Computed values

compound; space group; case; functional; interlayer binding energy at the HSE06+TS level [meV/Å²]
Bi3SbSe6; Pmc2_1; scheme: MBD-FI, parts: layers; HSE06+TS (on r²SCAN+rVV10's structures); 21.8